DFT results

Crystal & Symmetry & System & Functional & Theoretical VBM–CBM gap [eV] & measured \\
\hline
TiNb2Pb & P42/mmc & - & DFT-HSE06 & 0.00 & - \\
SnO & I4/m & -1.2% biaxial strain in the (100) plane & r2SCAN+rVV10 & 1.07 & unstrained SnO (P4/nmm): band gap = 0.7 eV \\
CrBiS2 & R-3m & - & DFT-HSE06 & 0.00 & - \\
UAcCa2S6 & R3 & - & DFT-HSE06 & 2.76 & - \\
AlGaBP3 & P3m1 & +1.5% biaxial strain in the (0001) plane, other dimensions held & GW (G0W0 from HSE06) & 2.08 & - \\
La16CuO16Se3S8 & Cm & - & DFT-HSE06 & 1.17 & - \\
Ag2La4O & I4/mmm & - & HSEsol & 0.00 & - \\
Al5P2As3 & I-4m2 & -1% biaxial strain in the (110) plane & DFT-HSE06 & 2.01 & - \\
AlGa7S8 & P3m1 & - & HSE06+D3(BJ) & 2.00 & - \\
AlCsO2 & I-42d & on the lattice of RbAlO2 & M06-SX & 7.40 & - \\
MoCrLaO6 & P-31c & - & DFT-HSE06 & 2.68 & - \\
Ce4CmO10 & I4/mmm & - & DFT-HSE06 & 1.37 & - \\